At the r²SCAN level, SrW2O7 in P-1 shows a cell volume (Z = 8) of 1160 Å³. At the PBEsol level, Cr5Ir in P4/mmm shows a unit cell volume of 70.10 Å³, a number of atoms in the cell of 6 and a volume per atom of 11.68 Å³. At the HSE06 level, Sr4Si3GeF4 in No. 6 shows a cell volume (12 atoms) of 244.2 Å³ and a volume per atom of 20.35 Å³. According to mBEEF, Hf6CO2 in P-31m has a unit cell volume (Z = 1) of 136.3 Å³. According to r²SCAN, V2Pt3 in No. 71 has a unit cell volume (10 atoms) of 143.3 Å³ and a volume per atom of 14.33 Å³. According to HSE06, Ba2ZrTiN4 in P4mm has a volume of the conventional unit cell (8 atoms) of 135.6 Å³. According to OFR2, ScCoC2 in No. 129 has a volume of the unit cell (Z = 2) of 79.67 Å³. According to PBE, CaMn4O8 in No. 166 has a cell volume (hexagonal axes, 39 atoms) of 473.3 Å³. According to HSE06, LaSc2O4I in No. 123 has a volume of the unit cell (8 atoms) of 137.9 Å³. According to r²SCAN, Co2Pd3Pt in No. 12 has a cell volume (Z = 4) of 332.6 Å³. According to r²SCAN, ZnBeTe2 in No. 122 has a unit-cell volume of 407.4 Å³ and a number of formula units Z of 4. According to PET-OMat-S (machine-learned potential), Ba2CaWO6 in No. 87 has a unit-cell volume (20 atoms) of 309.0 Å³ and a volume per atom of 15.45 Å³. According to SevenNet-l3i5 (machine-learned potential), L10 FePd has a conventional cell volume of 27.80 Å³, a number of formula units Z of 1 and a volume per atom of 13.90 Å³. At the MACE-MPA-0 (machine-learned potential) level, Lu2FeZnO6 in No. 148 shows a conventional cell volume (hexagonal axes, Z = 3) of 353.3 Å³ and a volume per atom of 11.78 Å³. According to r²SCAN, Sc3MgCd4 in No. 229 has a conventional cell volume (Z = 2) of 344.5 Å³. According to r²SCAN, YCuZnP2 in P3m1 has a unit cell volume of 88.55 Å³ and a number of formula units Z of 1.